DFT results

crystal; space group; case; method; remark; conduction-band effective mass [m_0]; experimental value
RbLiRuO4; P63, #173; -; r²SCAN; -; 15.00; -
PdRuCl6; C2/m, #12; -; r2SCAN+rVV10; -; 5.00; -
Cd4ZnSTe4; R3m; -; SCAN+rVV10; -; 0.09; -
C30H24Cl2CuN4O2; P-1, #2; -; r2SCAN+rVV10; -; 8.10; -
CsHgAl2I8; P-3, #147; -; r2SCAN+rVV10; -; 3.30; -
C4H8N2O4; Pbca, #61; -; r2SCAN+rVV10; -; 3.10; -
CoRuAsO6; P-31c, #163; -; r2SCAN+U; -; 2.30; -
C12H30I4N2; C2/m, #12; external pressure of 1.5 GPa; HSE06; -; 2.01; -
CdZnHg2STe3; Amm2, #38; -; rSCAN; doubtful: the gap is so narrow that the bands may be inverted; 0.03; -
Mg2TiTa2N6; C2/m, #12; -; r²SCAN; -; 0.55; -
C8N4H24BrCl; P21, #4; -; PBEsol; -; 1.07; -
Sb2TeI; R-3m, #166; -; r2SCAN+rVV10; -; 0.22; -
Ba3GdRu2O9; P63/mmc, #194; -; r²SCAN; -; 1.60; -
InSbS3; Pmn21, #31; -; mTASK; -; 0.45; -
Pb2Al2O5; Immm, #71; -; r²SCAN; -; 0.70; -
Ag2InGaO4; P2/m; 1 + 1 superlattice; WC; -; 0.29; -
C8H15ClN4O3; P-1, #2; -; r2SCAN+rVV10; -; 7.20; -
Na3PtIn3O8; R-3m, #166; -; r²SCAN; -; 0.39; -
4H-stannic selenide; -; -; r2SCAN+rVV10; -; 0.31; SnSe2 (P-3m1): electron mass 0.4 m_e (single crystal, effective mass, n-type, uncertainty 0.2)
Na2MgThTe4; P2/m; -; r2SCAN+rVV10; -; 0.72; -
Ag2HgSiS3Se; Cm; -; SCAN+rVV10; -; 0.15; -
K2TcI2Cl4; C2/m, #12; -; r2SCAN+rVV10; -; 6.30; -
C16H28N2S2Zn; C2, #5; -; r²SCAN; -; 3.27; -
BiAuF6; P41212, #92; -; r²SCAN; -; 31.00; -
CsGdHgSe3; Cmcm; -; r2SCAN+rVV10; -; 0.31; -
barium hexafluoroantimonate (BaSb2F12); P-1, #2; -; r2SCAN+rVV10; -; 0.81; -
H3CdSCl3; Pm, #6; -; LDA; -; 0.23; -
RbVBr3; P63cm, #185; -; r2SCAN+U+rVV10; -; 21.00; -
CaCo3V4O12; P1; -; r2SCAN+U; -; 7.20; -
CsPbSeF; R-3m, #166; -; r2SCAN+rVV10; -; 1.20; -
spinel cadmium indium oxide; Fd-3m, #227; external pressure of 4 GPa; r²SCAN; -; 0.20; -
SrPbIn2Al2Te8; P422, #89; -; HSE06; -; 0.18; -